First-principles data

amorphous Zn42Sn31Zr22In5 oxide by r²SCAN+rVV10 (remark: a learned potential made the glass) -> average In Born effective charge Z* 3.38 e, average O Born effective charge Z* -2.22 e, average Sn Born effective charge Z* 4.08 e, average Zn Born effective charge Z* 2.22 e, average Zr Born effective charge Z* 4.92 e
Rh-Al compound Rh3Al4 (space group R-3m) by DFT (r2SCAN) (remark: metallic, and in good metals electrons carry most of the heat) -> bulk/shear modulus ratio 2.34, longitudinal wave velocity 6.34 km s⁻¹, shear-wave speed cs 3.31 km s⁻¹, vm 3.70 km s⁻¹, Debye temperature θD 451 K, κL,min 1.2 W/m-K